Computed values

When Co$_{4}$Si [I4/m] is calculated with DFT-r2SCAN, the unit cell volume (10 atoms) is 108.2 Å³.

When CaMg$_{2}$Pd$_{3}$ [P4/mmm] is calculated with MACE-MPA-0 (machine-learned potential), the unit cell volume is 107.8 Å³, the number of atoms in the cell is 6 and the volume per atom is 17.96 Å³.

We ran DFT-r2SCAN on Zr$_{5}$CN$_{4}$ [C2/m] and found that its unit cell volume is 245.6 Å³ and its number of formula units Z is 2.

When MgBePbGeAs$_{4}$ [C2] is calculated with DFT-HSE06, the unit cell volume (48 atoms) is 1146 Å³.

We ran mBEEF on Ta$_{2}$W [I4/mmm] and found that its unit cell volume is 99.38 Å³ and its number of atoms in the cell is 6.

When Zr$_{2}$ZnN [Cmcm] is calculated with DFT-r2SCAN, the unit cell volume (Z = 4) is 249.6 Å³ and the volume per atom is 15.60 Å³.

When Ga$_{2}$Al$_{3}$Sb$_{5}$ [R3m] is calculated with SevenNet-0 (machine-learned potential), the unit cell volume (hexagonal axes) is 905.8 Å³ and the number of formula units Z is 3.

When TlFeC$_{3}$O$_{4}$N [P2$_{1}$3] is calculated with DFT-r2SCAN, the unit cell volume is 694.4 Å³ and the number of atoms in the cell is 40.

When MgZn$_{3}$S$_{3}$Se [Amm2] is calculated with DFT-PBEsol, the unit cell volume (16 atoms) is 333.0 Å³ and the volume per atom is 20.81 Å³.

When HgSiSb$_{2}$ [R3m] is calculated with MACE-MPA-0 (machine-learned potential), the unit cell volume (hexagonal axes, 12 atoms) is 388.0 Å³.

We ran DFT-r2SCAN on barium zinc orthosilicate (BaZnSiO$_{4}$) [P6$_{3}$] and found that its unit cell volume is 625.4 Å³, its number of atoms in the cell is 42 and its volume per atom is 14.89 Å³.

When TiRhAu$_{4}$ [Cm] is calculated with DFT-r2SCAN, the unit cell volume (Z = 2) is 200.8 Å³.

We ran r2SCAN+rVV10 on CsAgBrCl$_{2}$ [I4/mmm] and found that its unit cell volume is 562.0 Å³ and its number of atoms in the cell is 20.

We ran r2SCAN+rVV10 on kesterite-type CZTSe and found that its unit cell volume is 364.3 Å³, its number of atoms in the cell is 16 and its volume per atom is 22.77 Å³.

We ran SevenNet-l3i5 (machine-learned potential) on Sn7Si5C2 [R3m] (remark: doubtful: it relaxed to a cell whose proportions differ from the given one's by over 8%) and found that its unit cell volume (hexagonal axes) is 896.5 Å³ and its number of formula units Z is 3.

When YSc$_{5}$Ni$_{2}$Zn$_{4}$ [C2/m] is calculated with DFT-HSE06, the unit cell volume is 441.1 Å³ and the number of formula units Z is 2.